Calculated properties

La3Hf4N3 (space group R-3m) / DFT (r2SCAN) / unit cell volume (hexagonal axes, 30 atoms): 573.0 Å³
HAsO2 (space group P21) / r2SCAN+D4 / unit cell volume: 98.64 Å³ / number of formula units Z: 2
rhombohedral VTaCSi (space group R3m) / DFT-PBE / unit cell volume (hexagonal axes, 12 atoms): 156.0 Å³
tetragonal Al (aluminum) (space group I4/mmm) / PET-OMAD-S (machine-learned potential) / unit cell volume: 33.39 Å³ / number of atoms in the cell: 2
tetragonal V2CO (space group I41/amd) / hybrid DFT (HSE06) / unit cell volume: 144.6 Å³ / number of formula units Z: 4
orthorhombic Ti4Hf2Ir4Co2Al3Ga (space group Fmm2) / DFT (r2SCAN) / unit cell volume: 948.1 Å³ / number of formula units Z: 4
tetragonal ordered Hf0.5Ti1.5P (space group I4mm) / DFT-PBEsol / unit cell volume: 180.0 Å³ / number of atoms in the cell: 12
rhombohedral In5Al3As8 (space group R3m) / HSEsol+SOC / unit cell volume (hexagonal axes): 1231 Å³ / number of formula units Z: 3
orthorhombic Pd3Ag3Sn2 (space group Pmm2) / DFT (r2SCAN) / unit cell volume: 138.1 Å³ / number of formula units Z: 1 / volume per atom: 17.26 Å³
trigonal Co2Al3 (space group P-3m1) / DFT-PBEsol / unit cell volume (Z = 1): 66.54 Å³
tetragonal MnSn2 (manganese distannide) (space group I4/mcm) / PET-OMat (a learned potential that was trained on PBE), at its own relaxed structure and not DFT's / unit cell volume (Z = 4): 232.2 Å³
tetragonal Y3Pt2Zn (space group P4/mmm) / DFT (r2SCAN) / unit cell volume: 129.3 Å³ / number of atoms in the cell: 6
HfOS (space group P3m1) / r2SCAN+D4 / unit cell volume: 51.45 Å³ / number of formula units Z: 1 / volume per atom: 17.15 Å³
rhombohedral Fe2PdAg (space group R-3m) / DFT (r2SCAN) / unit cell volume (hexagonal axes, 24 atoms): 342.0 Å³
FeIr2Ge (space group Fm-3m) / DFT (LDA) / unit cell volume (Z = 4): 212.8 Å³ / volume per atom: 13.30 Å³
orthorhombic HfZrB4 (space group Immm) / DFT (r2SCAN) / unit cell volume: 121.0 Å³ / number of formula units Z: 2
monoclinic Ca2Au2AsP (space group Cm) / DFT-PBEsol / unit cell volume: 256.2 Å³ / number of formula units Z: 2
monoclinic lanthanum vanadate / r2SCAN+rVV10 / unit cell volume (Z = 4): 330.0 Å³
rhombohedral Ba3GeO (space group R-3c) / r2SCAN+rVV10 / unit cell volume (hexagonal axes): 912.3 Å³ / number of atoms in the cell: 30
rhombohedral InGaAsSb (space group R3m) / DFT-PBE / unit cell volume (hexagonal axes): 359.9 Å³ / number of formula units Z: 3 / volume per atom: 29.99 Å³
monoclinic GaAlBAs3 (space group Cm) / MS0 / unit cell volume (12 atoms): 235.0 Å³ / volume per atom: 19.59 Å³
monoclinic Co2V2O5(SeO3)2 (space group P21/m) / r2SCAN+U / unit cell volume: 443.7 Å³ / number of atoms in the cell: 34
rhombohedral AuVS2 (space group R3m) / DFT (r2SCAN) / unit cell volume (hexagonal axes): 433.0 Å³ / number of atoms in the cell: 24
HfVO4 (space group Pc) / PET-OMat-S (machine-learned potential) / unit cell volume: 130.9 Å³ / number of atoms in the cell: 12